{"compound": "Cs₂CuF₄", "space_group": "Cmce", "method": "r2SCAN", "distance to the convex hull [meV per atom]": 0.0, "cohesive energy per atom [eV/atom]": 3.80, "theoretical density [g cm⁻³]": 4.93}
{"compound": "TaNiGe", "space_group": "P6₃mc", "method": "PBEsol", "lowest Γ-point phonon frequency excluding acoustic modes (imaginary reported as negative) [cm⁻¹]": 121.9, "ab-plane electron-phonon resistivity at room temperature [μΩ·cm]": 148.2, "phonon-limited electrical resistivity ρc at room temperature [μΩ·cm]": 18.20, "electron-phonon coupling constant λ": 0.295, "mean free path le of conduction electrons at room temperature [nm]": 5.329}